DFT results

We ran r²SCAN on Ag3CuF8 (silver copper fluoride) in #21 and found that its shortest Cu–F distance is 1.90 angstrom and its shortest Ag–F distance is 2.10 angstrom. When MgInTe2 (magnesium indium telluride) in #166 is calculated with r2SCAN+rVV10, the shortest Mg–Te distance is 2.97 angstrom and the shortest In–Te distance is 3.10 angstrom. When intermetallic Ta14NbRh in #65 is calculated with r²SCAN, the shortest Ta–Nb distance is 2.80 angstrom, the shortest Ta–Rh distance is 2.80 angstrom and the Ta–Ta nearest-neighbor distance is 2.83 angstrom. We ran r2SCAN+U on La4Co3O10 in Fmm2 and found that its shortest Co–O distance is 1.89 angstrom and its shortest La–O distance is 2.37 angstrom. We ran r²SCAN on intermetallic Sc2PdZn5 in #63 and found that its Zn–Zn nearest-neighbor distance is 2.47 angstrom, its shortest Pd–Zn distance is 2.55 angstrom, its shortest Sc–Pd distance is 2.79 angstrom and its shortest Sc–Zn distance is 2.79 angstrom. When ZnKSeF in #186 is calculated with r²SCAN, the shortest Zn–F distance is 1.96 angstrom, the shortest Zn–Se distance is 2.46 angstrom and the shortest K–F distance is 2.55 angstrom. We ran r²SCAN on intermetallic Zr4NbFe5 in #123 and found that its shortest Nb–Fe distance is 2.66 angstrom and its shortest Zr–Fe distance is 2.73 angstrom. We ran r²SCAN on intermetallic Ca2MgRh2Sn3 in #8 and found that its shortest Rh–Sn distance is 2.70 angstrom, its shortest Mg–Rh distance is 2.73 angstrom and its shortest Ca–Rh distance is 2.93 angstrom. We ran r2SCAN+rVV10 on Ag4Sn2Te5 in R-3m and found that its shortest Ag–Te distance is 2.70 angstrom and its shortest Sn–Te distance is 3.12 angstrom. When Ca2Pd4SnSb3 (calcium palladium tin antimonide) in #115 is calculated with r²SCAN, the shortest Pd–Sb distance is 2.59 angstrom, the shortest Pd–Sn distance is 2.70 angstrom and the shortest Ca–Sb distance is 3.38 angstrom. We ran r²SCAN on La2ZrRh4Ge3 (lanthanum zirconium rhodium germanide) in #115 and found that its shortest Rh–Ge distance is 2.49 angstrom, its shortest Zr–Rh distance is 2.65 angstrom and its shortest La–Ge distance is 3.23 angstrom. When ordered Ba0.0625Sr0.75Ca0.1875 in #123 is calculated with r²SCAN, the shortest Sr–Ca distance is 4.21 angstrom, the Sr–Sr nearest-neighbor distance is 4.21 angstrom and the shortest Ba–Sr distance is 4.25 angstrom. When InSb2Te4 in #166 is calculated with r2SCAN+rVV10, the shortest Sb–Te distance is 3.01 angstrom and the shortest In–Te distance is 3.07 angstrom. When intermetallic Sc3Ir2Ga in #123 is calculated with r²SCAN, the shortest Sc–Ir distance is 2.77 angstrom and the shortest Sc–Ga distance is 2.87 angstrom. We ran r²SCAN on Sc2IrZn16 in R3m and found that its Zn–Zn nearest-neighbor distance is 2.49 angstrom, its shortest Ir–Zn distance is 2.62 angstrom, its shortest Sc–Ir distance is 2.79 angstrom and its shortest Sc–Zn distance is 3.00 angstrom. When Y5Co2O12 in P1 is calculated with r2SCAN+U, the shortest Co–O distance is 1.80 angstrom and the shortest Y–O distance is 2.26 angstrom. When LuBiO4 (lutetium bismuth oxide) in #14 is calculated with r²SCAN, the shortest Bi–O distance is 2.05 angstrom and the shortest Lu–O distance is 2.18 angstrom. When Ga2UBr8 (gallium uranium bromide) in #12 is calculated with r2SCAN+rVV10, the shortest Ga–Br distance is 2.30 angstrom and the shortest U–Br distance is 2.67 angstrom. We ran r2SCAN+U+rVV10 on GeVI4 in #12 and found that its shortest V–I distance is 2.88 angstrom and its shortest Ge–I distance is 2.98 angstrom. When LiBa4Np3O12 (lithium barium neptunium oxide) in #148 is calculated with r2SCAN+U, the shortest Np–O distance is 2.01 angstrom, the shortest Li–O distance is 2.36 angstrom and the shortest Ba–O distance is 2.72 angstrom. We ran r²SCAN on Co5MnS8 (cobalt manganese sulfide) in #216 and found that its shortest Co–S distance is 2.26 angstrom and its shortest Mn–S distance is 2.31 angstrom. We ran r2SCAN+rVV10 on C26H6F10N2 in #2 and found that its shortest C–H distance is 1.08 angstrom, its C–C nearest-neighbor distance is 1.21 angstrom, its shortest C–F distance is 1.33 angstrom and its shortest C–N distance is 1.33 angstrom. When Pd2PtSi in Fmmm is calculated with r²SCAN, the shortest Pt–Si distance is 2.39 angstrom and the shortest Pd–Si distance is 2.41 angstrom. We ran r2SCAN+U+rVV10 on In2Cr3F8 (indium chromium fluoride) in #2 and found that its shortest Cr–F distance is 1.91 angstrom and its shortest In–F distance is 2.25 angstrom. We ran r2SCAN+rVV10 on C12H14N2O4S in Pc and found that its shortest C–S distance is 1.69 angstrom. When NaAgSnCl6 (sodium silver tin chloride) in #163 is calculated with r2SCAN+rVV10, the shortest Sn–Cl distance is 2.46 angstrom, the shortest Ag–Cl distance is 2.73 angstrom and the shortest Na–Cl distance is 2.73 angstrom. We ran r²SCAN on Ca2Ni4ZnP3 (calcium nickel zinc phosphide) in #115 and found that its shortest Ni–P distance is 2.23 angstrom, its shortest Ni–Zn distance is 2.33 angstrom and its shortest Ca–P distance is 2.99 angstrom. When WRu2Ir in Cmcm is calculated with r²SCAN, the Ru–Ru nearest-neighbor distance is 2.67 angstrom, the shortest W–Ru distance is 2.69 angstrom and the shortest Ru–Ir distance is 2.70 angstrom. When Ag2VCl6 (silver vanadium chloride) in #14 is calculated with r2SCAN+U+rVV10, the shortest V–Cl distance is 2.30 angstrom and the shortest Ag–Cl distance is 2.65 angstrom. We ran r2SCAN+U on Mg2TaMoO6 (magnesium tantalum molybdenum oxide) in #146 and found that its shortest Ta–O distance is 1.96 angstrom, its shortest Mg–O distance is 2.00 angstrom and its shortest Mo–O distance is 2.11 angstrom. When Sr2PbSe3 (strontium lead selenide) in #71 is calculated with r2SCAN+rVV10, the shortest Pb–Se distance is 3.10 angstrom and the shortest Sr–Se distance is 3.10 angstrom. When Rh4Zn3Si (rhodium zinc silicide) in #139 is calculated with r²SCAN, the shortest Rh–Si distance is 2.53 angstrom and the shortest Rh–Zn distance is 2.53 angstrom.